| compound | space group | theory | weighted electron mobility [cm²/(V s)] | electron mobility along c, where the crystal is tetragonal, trigonal or hexagonal [cm²/(V s)] |
|---|---|---|---|---|
| AgAl$_{3}$As$_{2}$Te$_{2}$ | P-4m2 | PBEsol, with HSE06's band energies | 140 | 20 |